Computed values

Task: estimate the r2SCAN result for ScRh5Zn4 (#123) (remark: metallic, and in good metals electrons carry most of the heat).
Answer: bulk over shear modulus 2.34, longitudinal sound speed 5.42 km/s, transverse sound speed 2.82 km/s, mean sound speed 3.16 km/s, Debye temperature 391 K and minimum lattice thermal conductivity 1.1 W/(m K)

Q: What does r²SCAN with HSE06 band edges give for Be on B's site in zinc-blende BP (F-43m)?
A: The transition level above valence band (0/-1) is 0.21 eV and the transition level below conduction band (0/-1) is 1.76 eV.